Simulation summary

cubic CaIn2O4 (Fd-3m, cubic) by PET-MAD-S 1.6 (machine-learned potential) → unit cell volume 797.2 Å³, number of formula units Z 8
orthorhombic RbCl5 (Fmm2, orthorhombic) by r²SCAN → unit cell volume (Z = 4) 778.3 Å³
tetragonal FePtNi2N (P4/mmm, tetragonal) by PBEsol (remark: not the ground state) → unit cell volume (5 atoms) 53.60 Å³
monoclinic MnAlOF5 (Pc, monoclinic) by r²SCAN+U → unit cell volume (16 atoms) 168.5 Å³
Ba2TiPoO6 (R3) by r²SCAN+rVV10 → unit cell volume (hexagonal axes) 440.7 Å³, number of formula units Z 3
triclinic Cu2InAlSe3S (P1, triclinic) by HISS → unit cell volume 177.9 Å³, number of formula units Z 1
cubic ScAgCd2 (Fm-3m, cubic) by WC → unit cell volume (16 atoms) 305.0 Å³
tetragonal Nb4WIr5 (P4/mmm, tetragonal) by r²SCAN → unit cell volume 156.4 Å³, number of formula units Z 1
orthorhombic Cs2Li4PSb (Pmm2, orthorhombic) by HSEsol+SOC → unit cell volume 219.2 Å³, number of formula units Z 1
orthorhombic YHfCoNi (Pmc2_1, orthorhombic) by PET-MAD-S 1.6 (machine-learned potential) → unit cell volume (Z = 2) 140.6 Å³
monoclinic Sr2PdPtSb2 (Pc, monoclinic) by SOGGA → unit cell volume 311.2 Å³, number of atoms in the cell 12, volume per atom 25.93 Å³
ScCu2Zn2Ga2 (C2/m) by r²SCAN → unit cell volume (14 atoms) 211.3 Å³
orthorhombic Y2Ni8SnGe (Immm, orthorhombic) by PBEsol → unit cell volume 339.7 Å³, number of formula units Z 2
orthorhombic Zr3H2 (Immm, orthorhombic) by r²SCAN → unit cell volume 152.9 Å³, number of atoms in the cell 10, volume per atom 15.29 Å³
trigonal MgCd2SeTe2 (P3m1, trigonal) by r²SCAN → unit cell volume (Z = 1) 194.4 Å³
Au4AgIn (C2/m) by MACE-MPA-0 (machine-learned potential) → unit cell volume 224.0 Å³, number of formula units Z 2